Calculated properties

| Crystal | Symmetry | Functional | ΔHf [eV atom⁻¹] |
|---|---|---|---|
| InAlSn2 | P4/mmm | rev-vdW-DF2 | 0.07 |
| K2SnNb3O9 | Pmm2 | DFT-r2SCAN | -2.57 |
| Tl2CdNiF6 | Fm-3m | r²SCAN+U | -2.23 |
| InTa3(PO4)6 | Pc | DFT-r2SCAN | -2.63 |